| Formula | Symmetry | Method | Onset of direct absorption at 1 per μm [eV] | Calculated onset above band gap [eV] | Onset of direct absorption at 10 per μm [eV] | Direct absorption at 589 nm [per μm] | Efficiency of an ideal solar cell 0.5 μm thick by direct absorption [%] |
|---|---|---|---|---|---|---|---|
| C12H16CoN6O2S2 | P-1 | r²SCAN+rVV10 shifted to the HSE06 gap | 3.25 | 0.25 | 4.14 | 0.00 | 2.6 |
| PdN2F2 | C2/m | r²SCAN+rVV10 shifted to the HSE06 gap | 3.29 | 0.25 | 3.29 | 0.00 | 2.1 |
| Rb2Cu3PdF12 | R-3m | r²SCAN shifted to the HSE06 gap | 3.16 | 0.01 | 3.19 | 0.00 | 3.0 |
| LaAg(SO4)2 | P-3m1 | r²SCAN shifted to the HSE06 gap | 5.77 | 0.15 | 7.19 | 0.00 | 0.0 |
| Bi3ZrNbO9 | P21 | r²SCAN shifted to the HSE06 gap + spin-orbit coupling | 3.94 | 0.30 | 4.41 | 0.00 | 0.1 |
| C12H16AgClN4O6 | P-421c | r²SCAN+rVV10 shifted to the HSE06 gap | 6.67 | 0.03 | 6.89 | 0.00 | 0.0 |
| stishovite (silica) | P42/mnm | r²SCAN shifted to the HSE06 gap | 8.55 | 0.89 | 9.95 | 0.00 | 0.0 |
| CsBiSnCl6 | P312 | r²SCAN+rVV10 shifted to the HSE06 gap | 3.97 | 0.23 | 4.97 | 0.00 | 0.1 |
| BaCaNiF7 | P21/c | r²SCAN+U shifted to the HSE06 gap | 3.39 | 0.05 | 5.11 | 0.00 | 1.3 |
| K4MgU3N8 | R-3m | r²SCAN shifted to the HSE06 gap | 2.94 | 0.35 | 3.29 | 0.00 | 4.3 |
| Sr2Ge3O8 | P21/c | r²SCAN shifted to the HSE06 gap | 5.18 | 0.32 | 6.34 | 0.00 | 0.0 |
| NaCdAlCl6 | P312 | r²SCAN+rVV10 shifted to the HSE06 gap | 5.81 | 0.16 | 6.39 | 0.00 | 0.0 |